{"formula": "Ra₆VO₈", "sg": "Fm-3m, No. 225", "xc": "r²SCAN", "cell volume V (Z = 4) [Å³]": 1312, "volume per atom [Å³]": 21.86}
{"formula": "Nb₅Au", "sg": "Cmmm, No. 65", "xc": "HSEsol", "cell volume V [Å³]": 206.7, "number of atoms in the cell": 12}
{"formula": "Al₂WN₄", "sg": "P6₃/mmc, No. 194", "xc": "r²SCAN", "cell volume V (Z = 2) [Å³]": 141.3, "volume per atom [Å³]": 10.09}
{"formula": "rhombohedral calcium monouranate", "xc": "HSE06", "cell volume V (hexagonal axes) [Å³]": 226.4, "number of formula units Z": 3}
{"formula": "NbI₂Br₂", "sg": "Immm, No. 71", "xc": "r²SCAN+rVV10", "cell volume V (20 atoms) [Å³]": 651.4}
{"formula": "CuAg₂Sn", "sg": "C2/m, No. 12", "xc": "r²SCAN", "cell volume V [Å³]": 138.4, "number of atoms in the cell": 8, "volume per atom [Å³]": 17.30}
{"formula": "lithium cesium tungstate (CsLiWO₄)", "sg": "I-4, No. 82", "xc": "r²SCAN", "cell volume V (14 atoms) [Å³]": 307.4}
{"formula": "Cu₃AsTe₄", "sg": "Pmn2₁, No. 31", "xc": "r²SCAN+rVV10", "cell volume V (Z = 2) [Å³]": 416.2}
{"formula": "BaCu3S3", "sg": "Pnma", "xc": "r²SCAN+rVV10", "cell volume V (Z = 4) [Å³]": 549.1}
{"formula": "niobium(II) oxide (NbO)", "sg": "Pm-3m, No. 221", "xc": "SevenNet-0 (machine-learned potential)", "cell volume V (6 atoms) [Å³]": 77.52, "volume per atom [Å³]": 12.92}
{"formula": "rock-salt VH", "sg": "Fm-3m", "xc": "r²SCAN", "cell volume V (Z = 4) [Å³]": 60.51}
{"formula": "Ca₂HgSi", "sg": "Fm-3m, No. 225", "xc": "LDA", "cell volume V (Z = 4) [Å³]": 369.4}